crystal; symmetry; theory; remark; E_vac − E_VBM (G0W0, lowest-energy surface) [eV]; G0W0 electron affinity of the most stable surface [eV]
Sr3Al2O6 (001) surface; P21, #4; band alignment in G0W0 (on r²SCAN's bands); about 1.4 eV more on a face of like energy; 5.69; 0.02